According to PBE+U, Ta$_3$NbV$_4$O$_{20}$ (Pm, monoclinic) has a unit-cell volume (28 atoms) of 479.6 Å³.
At the PET-OMAD-S (machine-learned potential) level, chalcopyrite AgGaTe$_2$ shows a unit-cell volume (16 atoms) of 480.1 Å³.
According to r2SCAN+U, Sr$_4$Fe$_4$O$_{11}$ (Cmmm, orthorhombic) has a unit-cell volume (Z = 2) of 463.2 Å³.
At the rev-vdW-DF2 level, GeSnSe$_2$ (P4mm, tetragonal) shows a unit-cell volume of 103.1 Å³ and a number of formula units Z of 1.